First-principles data

## Ag13Au2 (space group #2)
r2SCAN meta-GGA results
density of states at the Fermi energy including spin-orbit interaction: 0.25 per eV per atom